* Rb4SiO4 (rubidium orthosilicate) (space group I-4): r2SCANh conventional cell volume (18 atoms) 372.4 Å³, volume per atom 20.69 Å³
* ZrAgIn (space group Cmcm): r²SCAN cell volume V (Z = 4) 245.2 Å³
* KZr2OTe2 (space group P4/mmm): r2SCAN+rVV10 conventional cell volume 157.0 Å³, number of atoms in the cell 6
* HgSc2Se2Te2 (space group R3m): PBE+D3(BJ) volume of the unit cell (hexagonal axes) 631.9 Å³, number of formula units Z 3